First-principles data

- ZrSi3O8 (C222): MACE-MPA-0 (machine-learned potential) unit cell volume 245.4 Å³, number of formula units Z 2
- GeF2 (P4/nmm): GGA-PBEsol unit cell volume (6 atoms) 73.75 Å³
- MnFe5Ga4 (P4/mmm): SevenNet-l3i5 (machine-learned potential) unit cell volume 123.8 Å³, number of atoms in the cell 10
- Cu2LiCsBr4 (I222): MACE-MPA-0+D3(BJ) (machine-learned potential) unit cell volume 501.2 Å³, number of atoms in the cell 16